Simulation summary

compound, symmetry, functional, result
LaIrS3, Pnma, r²SCAN, conventional cell volume 393.4 Å³; number of atoms in the cell 20
InScY₂Ba₄Se₁₀, "Cm, #8", PET-OMat-S (machine-learned potential), conventional cell volume (36 atoms) 1112 Å³